At the DFT (r2SCAN) level, fcc Ni shows a Ni atomic magnetic moment μ(Ni) of 0.81 μ_B. As measured, Ni (Fm-3m) has an ordered moment of 0.6 μB (fcc, for Ni, 0 K, neutron diffraction).
At the DFT (r2SCAN) level, FGd3O12Se4 (#186) shows a Gd atomic magnetic moment μ(Gd) of 6.89 μ_B.
At the DFT (r2SCAN) level, As2MnSc3Zr3 (#189) shows a Sc atomic magnetic moment μ(Sc) of -0.21 μ_B, a Zr atomic magnetic moment μ(Zr) of -0.12 μ_B and a Mn atomic magnetic moment μ(Mn) of 3.10 μ_B.
At the DFT (r2SCAN) level, In3IrY4 (#123) shows an Ir atomic magnetic moment μ(Ir) of 0.14 μ_B.
According to r2SCAN+U, Cs3NpO2Cl4 (C2/c) has a Np atomic magnetic moment μ(Np) of 1.55 μ_B and an O atomic magnetic moment μ(O) of -0.08 μ_B.
At the r2SCAN+U+rVV10 level, Ag3Br2Cl6Mo (#12) shows a Mo atomic magnetic moment μ(Mo) of 1.98 μ_B and a Br atomic magnetic moment μ(Br) of -0.22 μ_B.
According to DFT (r2SCAN), CoMnSi2Zr (#119) has a Zr atomic magnetic moment μ(Zr) of 0.06 μ_B, a Mn atomic magnetic moment μ(Mn) of 3.10 μ_B, a Co atomic magnetic moment μ(Co) of 1.33 μ_B and a Si atomic magnetic moment μ(Si) of -0.05 μ_B.
At the r2SCAN+U level, CdMn7O12 (Im-3) shows an O atomic magnetic moment μ(O) of -0.04 μ_B.